First-principles data

| compound | symmetry | method | result |
|---|---|---|---|
| monoclinic NaB2F7 | Cc, No. 9 | PBE | cell volume (Z = 4) 606.4 Å³ |
| InBPAs | Pmm2 | MS-PBEl | unit-cell volume 76.63 Å³; number of atoms in the cell 4 |